{"compound": "Be4SiB4", "space_group": "Cc, monoclinic", "method": "PBE", "unit-cell volume [Å³]": 288.4, "number of atoms in the cell": 36}
{"compound": "Ga3Zr5Ac", "space_group": "P6/mmm, hexagonal", "method": "r2SCAN", "unit-cell volume (Z = 2) [Å³]": 401.2}